{"compound": "Mo2NbTaC3", "space_group": "R3m, no. 160", "method": "DFT (PBEsol)", "volume of the unit cell (hexagonal axes) [Å³]": 244.0, "number of atoms in the cell": 21}
{"compound": "AlRuLa2O6", "space_group": "P4/mmm, no. 123", "method": "DFT (PBEsol)", "volume of the unit cell (10 atoms) [Å³]": 114.2}
{"compound": "InPd2", "space_group": "C2/m, no. 12", "method": "hybrid DFT (HSE06)", "volume of the unit cell (12 atoms) [Å³]": 198.5}
{"compound": "TlPbRhF6", "space_group": "P-31c", "method": "DFT (r2SCAN)", "volume of the unit cell (18 atoms) [Å³]": 340.7}
{"compound": "Pb2MgCdSn2Se6", "space_group": "C2", "method": "DFT-LDA", "volume of the unit cell [Å³]": 607.0, "number of atoms in the cell": 24, "volume per atom [Å³]": 25.29}
{"compound": "Nb2WTaC4", "space_group": "Cm", "method": "HISS+SOC", "volume of the unit cell [Å³]": 176.2, "number of formula units Z": 2}
{"compound": "VPd3Cu2", "space_group": "P4/mmm", "method": "DFT (r2SCAN)", "volume of the unit cell [Å³]": 81.96, "number of formula units Z": 1}
{"compound": "Zr2GaB", "space_group": "R-3m", "method": "DFT (PBEsol)", "volume of the unit cell (hexagonal axes) [Å³]": 206.2, "number of formula units Z": 3, "volume per atom [Å³]": 17.19}
{"compound": "Ag2LaO4", "space_group": "I4_1/a, no. 88", "method": "DFT (PBEsol)", "volume of the unit cell [Å³]": 377.0, "number of formula units Z": 4}
{"compound": "Cu2Ir4ZrHf5", "space_group": "C2/m, no. 12", "method": "SevenNet-0 (machine-learned potential)", "remark": "doubtful: it relaxed to a cell whose proportions differ from the given one's by over 8%", "volume of the unit cell (24 atoms) [Å³]": 423.8}
{"compound": "TaNb2SiC4", "space_group": "P3m1", "method": "r²SCAN+rVV10", "volume of the unit cell [Å³]": 105.1, "number of atoms in the cell": 8}
{"compound": "epsilon-Cu3Sb", "space_group": "Pmmn", "method": "DFT (r2SCAN)", "volume of the unit cell (Z = 2) [Å³]": 116.9}
{"compound": "ZrTa3C4", "space_group": "Pmmm, no. 47", "method": "PET-MAD-S 1.6 (machine-learned potential)", "volume of the unit cell (8 atoms) [Å³]": 92.44}
{"compound": "Zn4Pb6Se4TeS5", "space_group": "Pm, no. 6", "method": "PET-MAD-S 1.6 (machine-learned potential)", "volume of the unit cell [Å³]": 528.3, "number of formula units Z": 1}
{"compound": "Li5CuS3", "space_group": "Cccm", "method": "DFT (r2SCAN)", "volume of the unit cell (36 atoms) [Å³]": 537.5, "volume per atom [Å³]": 14.93}
{"compound": "zirconium nitride iodide", "space_group": "P4/nmm, no. 129", "method": "LDA+SOC", "volume of the unit cell [Å³]": 125.8, "number of atoms in the cell": 6}
{"compound": "AlMnNaF6", "space_group": "P321, no. 150", "method": "PBE+U", "volume of the unit cell [Å³]": 337.5, "number of formula units Z": 3}
{"compound": "La3Pd6Zn2", "space_group": "Im-3m", "method": "DFT (r2SCAN)", "volume of the unit cell (Z = 4) [Å³]": 901.1}
{"compound": "Cr2Mo3", "space_group": "P4/mmm, no. 123", "method": "PET-OMat-S (machine-learned potential)", "volume of the unit cell (10 atoms) [Å³]": 141.6}
{"compound": "CaF2", "space_group": "Fm-3m", "method": "revPBE", "volume of the unit cell (Z = 4) [Å³]": 174.3}
{"compound": "TiPbO4", "space_group": "I4_1md, no. 109", "method": "hybrid DFT (HSE06)", "volume of the unit cell (Z = 4) [Å³]": 287.5, "volume per atom [Å³]": 11.98}
{"compound": "Ru2GeSi", "space_group": "P21", "method": "PET-OMat-S (machine-learned potential)", "volume of the unit cell [Å³]": 111.6, "number of formula units Z": 2}
{"compound": "Zn2ZrGe", "space_group": "P4/mmm, no. 123", "method": "SCAN+rVV10", "volume of the unit cell (Z = 1) [Å³]": 63.86}
{"compound": "rhombohedral tungsten disulfide", "method": "rev-vdW-DF2", "volume of the unit cell (hexagonal axes) [Å³]": 161.6, "number of formula units Z": 3}
{"compound": "Pd3Al", "space_group": "Pm-3m, no. 221", "method": "hybrid DFT (HSE06)", "volume of the unit cell (4 atoms) [Å³]": 58.20}
{"compound": "silver tantalate", "space_group": "C2/c, no. 15", "method": "DFT (PBE)", "volume of the unit cell (40 atoms) [Å³]": 690.3}
{"compound": "Ag2BaGeSe3S", "space_group": "Cm, no. 8", "method": "SevenNet-l3i5 (machine-learned potential)", "volume of the unit cell [Å³]": 432.4, "number of atoms in the cell": 16}
{"compound": "Hf3SnC4", "space_group": "Pm", "method": "PET-OMat-S (machine-learned potential)", "volume of the unit cell (8 atoms) [Å³]": 113.0}
{"compound": "Cu2KRbC4", "space_group": "P-4m2, no. 115", "method": "PET-OMAD-S (machine-learned potential)", "volume of the unit cell [Å³]": 183.9, "number of formula units Z": 1}
{"compound": "Ca2MnPoO6", "space_group": "P21/m", "method": "r²SCAN+U", "volume of the unit cell [Å³]": 252.8, "number of atoms in the cell": 20}
{"compound": "SrLi2AsP", "space_group": "I4mm, no. 107", "method": "SCAN+rVV10", "volume of the unit cell (10 atoms) [Å³]": 191.7, "volume per atom [Å³]": 19.17}
{"compound": "InAu6", "space_group": "P4/mmm, no. 123", "method": "hybrid DFT (HSE06)", "volume of the unit cell (7 atoms) [Å³]": 136.3}